Calculated properties

When electron carriers in Ba3SnTeS4 (Cmcm) is calculated with HSE06 + spin-orbit coupling, the maximum power factor divided by relaxation time at room temperature is 5.0 ×10¹⁰ W/(m K² s), the maximum power factor divided by relaxation time at 600 K is 12 ×10¹⁰ W/(m K² s) and the maximum power factor divided by relaxation time at 900 K is 21 ×10¹⁰ W/(m K² s).

We ran HSE06 + spin-orbit coupling on p-type carriers in ScSe2 (C2/m) and found that its (PF/τ)_max (600 K, abs(S) ≥ 100 μV/K) is 15 ×10¹⁰ W/(m K² s).

When p-type carriers in Mg2Al2Te2S3 (P-3m1) is calculated with HSE06 + spin-orbit coupling, the maximum power factor divided by relaxation time at room temperature is 3.6 ×10¹⁰ W/(m K² s), the maximum power factor divided by relaxation time at 600 K is 8.9 ×10¹⁰ W/(m K² s) and the maximum power factor divided by relaxation time at 900 K is 14 ×10¹⁰ W/(m K² s).

We ran r2SCAN + spin-orbit coupling on p-type carriers in marcasite-type ruthenium diphosphide (remark: The undoped crystal's own electrons and holes change the coefficient by 10 μV/K or more up to 10¹⁸ per cm³ at 600 K and up to 10¹⁹ at 900 K, and the second set's often at heavier doping and lower temperature too. Those values hang on the gap, and on giving electrons and holes the same relaxation time. r2SCAN usually makes a gap too narrow. HSE06 gives these bands a gap of 1.05 eV) and found that its maximum power factor divided by relaxation time at room temperature is 22 ×10¹⁰ W/(m K² s), its maximum power factor divided by relaxation time at 600 K is 68 ×10¹⁰ W/(m K² s) and its maximum power factor divided by relaxation time at 900 K is 110 ×10¹⁰ W/(m K² s).